Crystal	Symmetry	Functional	Result
C₁₄H₂₂Cu₃O₁₆S₂	No. 2	r2SCAN+rVV10	mean Cu Bader volume 9.9 Å3; mean H Bader volume 4.4 Å3; mean C Bader volume 10.2 Å3; mean O Bader volume 16.0 Å3; mean S Bader volume 5.2 Å3
AgRbTe₄Y₂	No. 63	r2SCAN+rVV10	mean Rb Bader volume 27.2 Å3; mean Ag Bader volume 22.4 Å3; mean Y Bader volume 16.9 Å3; mean Te Bader volume 44.9 Å3
YMg4Ni2	P42/mnm	r2SCAN	mean Y Bader volume 18.8 Å3; mean Mg Bader volume 7.8 Å3; mean Ni Bader volume 41.9 Å3
GdLiPo₂	No. 166	r2SCAN+rVV10	mean Li Bader volume 4.4 Å3; mean Gd Bader volume 19.6 Å3; mean Po Bader volume 49.9 Å3
AsMgMn₂O₄	No. 15	r2SCAN+U	mean Mg Bader volume 5.2 Å3; mean Mn Bader volume 9.9 Å3; mean As Bader volume 15.2 Å3; mean O Bader volume 13.1 Å3
Cu₃La₂P₄Pd	No. 115	r2SCAN	mean La Bader volume 20.2 Å3; mean Pd Bader volume 17.5 Å3; mean Cu Bader volume 12.4 Å3; mean P Bader volume 18.9 Å3
MgPt₆W	No. 123	r2SCAN	mean Mg Bader volume 5.1 Å3; mean W Bader volume 12.3 Å3; mean Pt Bader volume 17.4 Å3
Gd(IO3)3	P21/c	r2SCAN	mean Gd Bader volume 14.2 Å3; mean I Bader volume 16.4 Å3; mean O Bader volume 15.1 Å3
Br₆Fr₂LaNa	No. 225	r2SCAN+rVV10	mean Fr Bader volume 46.7 Å3; mean Na Bader volume 8.9 Å3; mean La Bader volume 21.0 Å3; mean Br Bader volume 42.6 Å3
WP	P-6m2	r2SCAN	mean W Bader volume 14.0 Å3; mean P Bader volume 14.9 Å3
P₂Pd₈Si	No. 12	r2SCAN	mean Pd Bader volume 15.3 Å3; mean Si Bader volume 11.0 Å3; mean P Bader volume 12.5 Å3
Ga₃NiY₄	No. 25	r2SCAN	mean Y Bader volume 17.9 Å3; mean Ni Bader volume 26.0 Å3; mean Ga Bader volume 28.7 Å3
CaO₁₀P₂Ti₂	No. 43	r2SCAN	mean Ca Bader volume 12.5 Å3; mean Ti Bader volume 7.1 Å3; mean P Bader volume 2.7 Å3; mean O Bader volume 13.8 Å3
HfTiMn2	Fm-3m	r2SCAN	mean Hf Bader volume 16.2 Å3; mean Ti Bader volume 11.9 Å3; mean Mn Bader volume 18.5 Å3
Cu₅NiZn₆	No. 65	r2SCAN	mean Ni Bader volume 12.6 Å3; mean Cu Bader volume 12.5 Å3; mean Zn Bader volume 12.0 Å3
MoTaZr₂	No. 99	r2SCAN	mean Zr Bader volume 19.0 Å3; mean Ta Bader volume 20.2 Å3; mean Mo Bader volume 20.9 Å3